Calculated properties

- clinopyroxene ZnSiO₃ (space group C2/c), point defect Si_Zn, site 4e at 0 0.77 0.25: DD-RSH-CAM (remark: further charges may be stable) E(0/2+) - E_VBM 6.43 eV, E_CBM - E(0/2+) 1.39 eV
- ScBaAsH₂ (space group Cmcm): r2SCAN ΔHf -1.06 eV atom⁻¹